Compound, Symmetry, Method, Result
vanadium trifluoride, P21/c, r2SCAN+U, 300 K effective density of valence-band states NV 3e+20 cm^-3; energy separation to the next valence band of the same spin 0.10 eV
CuSeS, Pmn21, r²SCAN, interband ε2 at 3 eV 8.9; interband ε2 at 5 eV 6.4